Calculated properties

According to r2SCAN+rVV10 with HSE06 band edges, indium on the cadmium site in Mg₂CdSeS₂ [Cmc2₁] (growth conditions most conducive to defect formation) (remark: further charges may be stable) has a defect formation energy E^f for a mid-gap Fermi level of -0.18 eV.

According to r2SCAN+rVV10 with HSE06 band edges, Co on Mg's site in MgAl2Se4 [R-3m] (in the growth that favours it most) has a defect formation energy E^f for a mid-gap Fermi level of 0.28 eV.

According to r2SCAN+rVV10 with HSE06 band edges, Fe on Cu's site in CuIn3P2Te2 [P-4m2] (in the growth that favours it most) has a defect formation energy E^f for a mid-gap Fermi level of 1.47 eV.

According to r2SCAN with HSE06 band edges, N on Si's site in Ru2Si3 [Pbcn] (site 8d at 0.13 0.4 0.4, in the growth that favours it most) (remark: further charges may be stable) has a defect formation energy E^f for a mid-gap Fermi level of 5.00 eV.